First-principles data

At the EAM (force field) level, D019 WCo3 [P63/mmc] (-3% biaxial strain in the (0001) plane) shows an energy relative to the unstrained structure of 31.24 meV per atom and a half-trace of the in-plane stress tensor (compression negative) of -14.89 GPa. According to r²SCAN, Au$_3$In$_4$ [Cmmm, No. 65] has a DOS within ~0.2 eV of E$_F$ of 0.340 states/eV per atom.